First-principles data

## Mo₂SrN₂ in No. 166
DFT-PBEsol results
unit cell volume (hexagonal axes): 195.8 Å³
number of formula units Z: 3
volume per atom: 13.05 Å³

## GeSi7C8 in R3m
PET-OMat-S+D3(BJ) (machine-learned potential) results
unit cell volume (hexagonal axes, 48 atoms): 502.1 Å³

## TiSi in No. 225
SevenNet-0 (machine-learned potential) results
volume of the conventional unit cell (Z = 4): 132.7 Å³

## GaSrP in No. 129
PBEsol+D3(BJ) results
unit-cell volume: 149.9 Å³
number of formula units Z: 2

## Te in No. 12
PET-MAD-S 1.6 (machine-learned potential) results
remark: doubtful: it relaxed to a cell whose proportions differ from the given one's by over 8%
volume of the conventional unit cell (6 atoms): 194.8 Å³

## Al₂Ga₃P₃Sb₂ in No. 160
DFT-PBEsol results
unit cell volume (hexagonal axes, 30 atoms): 704.3 Å³
volume per atom: 23.48 Å³

## BiSn₄SbTe₂ in No. 10
r2SCAN+rVV10 results
volume of the conventional unit cell: 242.5 Å³
number of formula units Z: 1

## Ge₂STe in No. 122
r2SCAN+SOC results
unit cell volume (16 atoms): 414.0 Å³
volume per atom: 25.88 Å³

## NiCo₅ in No. 12
DFT (r2SCAN) results
unit cell volume (Z = 2): 129.0 Å³
volume per atom: 10.75 Å³

## SnHf₃S₈ in No. 10
r2SCAN+D3(BJ) results
cell volume V: 271.8 Å³
number of formula units Z: 1
volume per atom: 22.65 Å³

## MnCuSb in No. 119
DFT-PBEsol results
unit cell volume (Z = 2): 106.9 Å³

## ZrSSe in No. 156
DFT (LDA) results
cell volume V: 66.50 Å³
number of formula units Z: 1

## RhNiMnMg in No. 216
DFT (r2SCAN) results
unit cell volume (16 atoms): 217.9 Å³

## Pb₂Sb₂O₄BrCl in No. 38
BEEF-vdW results
cell volume (20 atoms): 413.2 Å³

## Sn₄S₃SeTe₄ in No. 156
r2SCAN+rVV10 results
unit cell volume: 320.3 Å³
number of formula units Z: 1

## Bi₂Mg₂RbK in No. 99
SCAN results
conventional cell volume: 208.9 Å³
number of formula units Z: 1
volume per atom: 34.82 Å³

## Si₂S₃O in No. 5
DFT (r2SCAN) results
unit cell volume (12 atoms): 246.8 Å³

## CoLa₂GeO₆ in No. 123
MACE-MPA-0 (machine-learned potential) results
cell volume (Z = 1): 120.6 Å³
volume per atom: 12.06 Å³

## CuCo in No. 166
MEAM (force field) results
unit cell volume (hexagonal axes, Z = 3): 69.64 Å³

## Ir₂ScHf in No. 131
MACE-MPA-0 (machine-learned potential) results
unit cell volume: 276.6 Å³
number of formula units Z: 4

## PuLiNaCl₆ in No. 163
r2SCAN+U results
conventional cell volume: 467.6 Å³
number of atoms in the cell: 18

## Ta2Ru2CN in Pm
hybrid DFT (HSE06) results
volume of the unit cell: 74.37 Å³
number of atoms in the cell: 6

## TaSe₂ in No. 187
rVV10 results
unit-cell volume: 273.4 Å³
number of formula units Z: 4

## HgSn₄SeTe₄ in No. 107
HSEsol results
unit-cell volume: 585.4 Å³
number of formula units Z: 2